Calculated properties

Al₂Ni₂Si (P3̄m1) by DFT-r2SCAN -> unit cell volume (10 atoms) 129.7 Å³
Au₉VNb₂ (P3̄m1) by MACE-MPA-0 (machine-learned potential) -> unit cell volume (12 atoms) 217.1 Å³
Bi₃Ag₃NiSc (Pmm2) by r2SCAN+rVV10 -> unit cell volume 1774 Å³, number of formula units Z 10, volume per atom 22.18 Å³
dicobalt nitride (Pnnm) by DFT-PBEsol -> unit cell volume (Z = 2) 52.87 Å³
ZrFe₂BaO₆ (P4/mmm) by SevenNet-l3i5 (machine-learned potential) -> unit cell volume (Z = 1) 121.2 Å³
ThSr₄B₁₀C₁₀ (P4/m) by DFT-PBEsol -> unit cell volume (50 atoms) 567.5 Å³
Pt₂MoSi₃ (Pmc2₁) by PET-OMAD-S (machine-learned potential) -> unit cell volume (Z = 2) 174.4 Å³
ZrMn₂S₄ (P4₁22) by r2SCAN+rVV10 -> unit cell volume (Z = 4) 578.2 Å³
InRuO₄ (P2/c) by DFT-HSE06 (remark: not the ground state) -> unit cell volume 138.7 Å³, number of formula units Z 2
WRuSi (F-43m) by rev-vdW-DF2 -> unit cell volume 196.5 Å³, number of formula units Z 4
Al₅Ag₆Si₆BO₂₄ (P2) by DFT-HSE06 -> unit cell volume (42 atoms) 732.5 Å³
GaGe (F-43m) by DFT-PBE -> unit cell volume (8 atoms) 196.8 Å³, volume per atom 24.61 Å³